Computed values

Ca3NiCu2 (Cmcm) was studied in DFT-PBE, where its cell volume V equals 560.4 Å³ and its number of atoms in the cell equals 24. cubic KBH4 (F-43m) was studied in DFT (LDA), where its cell volume V (Z = 4) equals 256.8 Å³. Within DFT-r2SCAN, CoPtFe6 (P-6m2) (remark: not the ground state) is found to have a cell volume V of 100.5 Å³ and a number of atoms in the cell of 8. NaPb (R-3m) was studied in DFT-PBEsol, where its cell volume V (hexagonal axes, 6 atoms) equals 170.3 Å³ and its volume per atom equals 28.38 Å³. Within DFT-r2SCAN, Li5CuSn2 (I-42d) is found to have a cell volume V of 526.7 Å³, a number of formula units Z of 4 and a volume per atom of 16.46 Å³. Within DFT-PBEsol, Mn5Co6In (Cmmm) is found to have a cell volume V of 278.7 Å³, a number of atoms in the cell of 24 and a volume per atom of 11.61 Å³. Cu3V2FeO6 (C2/m) was studied in PBE+U, where its cell volume V equals 285.8 Å³, its number of formula units Z equals 2 and its volume per atom equals 11.91 Å³. Ta7Cr (Cmmm) was studied in DFT-HSE06, where its cell volume V equals 277.6 Å³ and its number of atoms in the cell equals 16. Within r2SCAN+rVV10, Tl2Ag2ZrS4 (C222) is found to have a cell volume V (Z = 2) of 460.4 Å³. Within r2SCAN+rVV10, Ga2Se2S (Imm2) is found to have a cell volume V of 236.8 Å³, a number of atoms in the cell of 10 and a volume per atom of 23.68 Å³. Y3Sc2GaN6 (P3m1) was studied in DFT-PBEsol, where its cell volume V (12 atoms) equals 148.9 Å³. PdNi3Ge4 (Pm) was studied in DFT (LDA), where its cell volume V (8 atoms) equals 108.3 Å³ and its volume per atom equals 13.53 Å³. Sc6SnAs3P2 (C2/m) was studied in DFT-r2SCAN, where its cell volume V equals 496.8 Å³, its number of atoms in the cell equals 24 and its volume per atom equals 20.70 Å³. Y4Pd3PtBi4 (P-43m) was studied in PET-OMat-S (machine-learned potential), where its cell volume V equals 306.2 Å³, its number of formula units Z equals 1 and its volume per atom equals 25.52 Å³. Ca2AgGa (Fm-3m) was studied in HSE12s, where its cell volume V (Z = 4) equals 412.7 Å³ and its volume per atom equals 25.80 Å³. Fe2PdAu (P4/mmm) was studied in DFT-r2SCAN, where its cell volume V equals 57.20 Å³, its number of atoms in the cell equals 4 and its volume per atom equals 14.30 Å³. Within r2SCAN+rVV10, CaSnN2 (Pna2_1) is found to have a cell volume V (16 atoms) of 260.8 Å³ and a volume per atom of 16.30 Å³. Cd5Se2Te3 (Cm) was studied in SevenNet-0 (machine-learned potential), where its cell volume V equals 674.5 Å³ and its number of formula units Z equals 2. Within rev-vdW-DF2, rock-salt InN (Fm-3m) is found to have a cell volume V (8 atoms) of 104.8 Å³. bcc indium metal was studied in r2SCAN+SOC, where its cell volume V equals 52.94 Å³ and its number of atoms in the cell equals 2. Within SevenNet-l3i5 (machine-learned potential), Al2PAs (P-4m2) is found to have a cell volume V of 88.03 Å³ and a number of atoms in the cell of 4. BaAu2 (P6/mmm) was studied in DFT-r2SCAN, where its cell volume V (Z = 1) equals 85.14 Å³ and its volume per atom equals 28.38 Å³. Al4NP2As (Pm) was studied in MACE-MPA-0 (machine-learned potential), where its cell volume V (8 atoms) equals 146.2 Å³ and its volume per atom equals 18.28 Å³. Y3PdAg2 (P4/mmm) was studied in DFT-PBEsol, where its cell volume V equals 133.4 Å³ and its number of atoms in the cell equals 6.